PBEsol gives orthorhombic BaGeN2 [Cmce, orthorhombic] a total spin moment of 0.00 μB/formula unit.
r2SCAN predicts that γ′-AlNi3 has a magnetic moment per formula unit of 0.90 μB.
r2SCAN gives tetragonal LaCa2GeN [P4/mmm, tetragonal] a net moment of 0.00 μB/formula unit.
r2SCAN gives tetragonal Co6FeW [P4/mmm, tetragonal] (remark: not the ground state) a magnetic moment of 5.07 μB/formula unit.
r2SCAN gives monoclinic W2FeMnO8 [C2/m, monoclinic] (remark: another spin order may be lower) a net magnetic moment of 9.0 μB/formula unit.
PBEsol gives monoclinic Pt5Fe3 [Pm, monoclinic] (remark: another spin order may be lower) a magnetic moment per formula unit of 10.00 μB.
r²SCAN+D4 predicts that tetragonal Se4O8 [I-4, tetragonal] has a magnetic moment of 0.00 μB/formula unit.
r²SCAN+rVV10 gives AgSi2P3 [Cc] a magnetic moment per formula unit of 0.00 μB.
r²SCAN+rVV10 predicts that KLi2Sb [Pmmn] has a magnetic moment per formula unit of 0.00 μB.
r²SCAN+rVV10 gives MnPt2Al4 [R-3m] (remark: other calculations of this phase find no net moment) a net magnetic moment of 3.63 μB per formula unit.
HSE06 predicts that rhombohedral CdCo2RhSc4 [R-3m, rhombohedral] (remark: another spin order may be lower) has a net magnetic moment of 2.16 μB/formula unit.
r2SCAN gives La2NiZn [P21/m] a net moment of 0.00 μB/formula unit.
PBEsol gives VF3 [R-3c] a magnetic moment of 2.0 μB/formula unit.
PBEsol gives ZrIrPtNi [Pmmm] a net magnetic moment of 0.14 μB/formula unit.
r²SCAN+rVV10 predicts that cubic GaCsI3 [Pm-3m, cubic] has a net moment per formula unit of 0.00 μB.
r2SCAN predicts that monoclinic CuYS2 [P21/c, monoclinic] has a magnetic moment of 0.00 μB/formula unit.
HSE06 predicts that orthorhombic Zn2PCl [Pna21, orthorhombic] has a net magnetic moment of 0.00 μB/formula unit.
r2SCAN predicts that rhombohedral CoLa2CaO6 [R-3, rhombohedral] has a net moment of 1.0 μB/formula unit.
vdW-DF-cx predicts that tetragonal PtPdLi2H2 [P4/mmm, tetragonal] has a magnetic moment per formula unit of 0.00 μB.
r2SCAN predicts that Cu2Sb-type AlMnGe has a total spin moment per formula unit of 2.38 μB.
PBEsol+U gives Heusler PbPd2Dy (remark: doubtful: the run may have ended in a false, metastable or unconverged electronic or spin state; other calculations of this phase find no net moment) a total spin moment per formula unit of 4.49 μB.
LDA predicts that tetragonal CoSr2O2ClI [I4mm, tetragonal] (remark: another spin order may be lower) has a total magnetic moment per formula unit of 2.41 μB.
HSE06+D3 predicts that YBiTe3 [R3m] has a magnetic moment of 0.00 μB per formula unit.
PBEsol gives tetragonal GaMn2AgSe4 [I-42m, tetragonal] (remark: not the ground state) a total magnetic moment of 9.99 μB/formula unit.
HSE06 predicts that cubic MgKBO3 [P213, cubic] has a net magnetic moment per formula unit of 0.00 μB.
optB86b-vdW predicts that tetragonal Pd6IrCr [P4/mmm, tetragonal] (remark: doubtful; another spin order may be lower) has a total magnetic moment of 1.93 μB/formula unit.
r²SCAN+rVV10 gives trigonal In2Mg2S5 [P-3m1, trigonal] a magnetic moment of 0.00 μB per formula unit.
r2SCAN predicts that monoclinic Ni3FeB4 [Pm, monoclinic] (remark: another spin order may be lower) has a net moment of 1.48 μB per formula unit.
HSE06 predicts that monoclinic Sr3LaC2N4F5 [Cm, monoclinic] has a total spin moment of 0.00 μB per formula unit.
r²SCAN+U+rVV10 gives infinite-layer SrFeO2 [P4/mmm] a magnetic moment per formula unit of 0.00 μB.
r²SCAN+rVV10 gives trigonal La2LiSe3 [P-3m1, trigonal] a magnetic moment per formula unit of 0.00 μB.
vdW-DF-cx gives hexagonal PtVSi [P63/mmc, hexagonal] (remark: other calculations of this phase find no net moment) a magnetic moment of 0.64 μB per formula unit.